Simulation summary

Y3SiTe2 (I4/mmm); r²SCAN+rVV10; conventional cell volume 334.2 Å³; number of formula units Z 2
TiNb5 (C2/m); r²SCAN; cell volume V 214.3 Å³; number of formula units Z 2
CdPbAs2 (Amm2); r²SCAN; unit cell volume (32 atoms) 966.2 Å³
ZrSn3Se8 (P2/m); rVV10; conventional cell volume 323.2 Å³; number of formula units Z 1; volume per atom 26.93 Å³
ordered In0.5Al0.5N (Pmn21); SevenNet-l3i5+D3(BJ) (machine-learned potential); unit cell volume (8 atoms) 102.8 Å³; volume per atom 12.85 Å³
CsCd4Bi3 (P4/mmm); TPSS; volume of the conventional unit cell 274.8 Å³; number of formula units Z 1; volume per atom 34.35 Å³
MgYAu2Cd2 (P-3m1); GGA-PBEsol; unit cell volume (6 atoms) 123.4 Å³
Y4Bi2NbSbO14 (C2/m); SevenNet-0 (machine-learned potential); conventional cell volume (44 atoms) 626.3 Å³
Cd3ZnO4 (Pm); GGA-PBEsol; volume of the unit cell 119.2 Å³; number of formula units Z 1
Mn3Ni3As2 (R3m); r²SCAN; unit-cell volume (hexagonal axes, 24 atoms) 342.7 Å³
CaCuTiNbO6 (R3); HSE; volume of the unit cell (hexagonal axes) 339.9 Å³; number of atoms in the cell 30; volume per atom 11.33 Å³
gold trifluoride (AuF3) (P6322); HSE; unit cell volume 118.6 Å³; number of formula units Z 2
PdPtSn8 (C222); GGA-PBEsol; volume of the unit cell 470.3 Å³; number of formula units Z 2
Na2YScTe4 (P2/m); GGA-PBEsol; cell volume V (Z = 1) 235.2 Å³; volume per atom 29.40 Å³
calcite-type lutetium borate; PET-OMat-S (machine-learned potential); conventional cell volume (hexagonal axes) 339.7 Å³; number of formula units Z 6; volume per atom 11.32 Å³
TaNbO5 (C2/m); GGA-PBEsol; unit-cell volume (Z = 4) 385.8 Å³; volume per atom 13.78 Å³
BeAg2GeSe4 (I-4); r²SCAN; unit cell volume 368.1 Å³; number of formula units Z 2
SrLaIr4Ge4 (Cmmm); vdW-DF-C09; unit cell volume (Z = 2) 372.4 Å³; volume per atom 18.62 Å³
Li2InCl3 (Immm); HSE; volume of the unit cell 272.3 Å³; number of formula units Z 2; volume per atom 22.69 Å³
Mg3Co2Si (Fd-3m); r²SCAN; volume of the conventional unit cell 1427 Å³; number of atoms in the cell 96
DyHoCF2 (P3m1); r²SCAN; unit cell volume 72.15 Å³; number of formula units Z 1
Rb3NaMn2O8 (P-3m1); r²SCAN+U; volume of the unit cell 236.2 Å³; number of atoms in the cell 14
CuMg2InS4 (Pmn21); HSE; volume of the conventional unit cell (Z = 2) 354.7 Å³
K2Sb2Al2O7 (P-3m1); PET-MAD-S 1.6 (machine-learned potential); unit-cell volume 221.5 Å³; number of atoms in the cell 13; volume per atom 17.04 Å³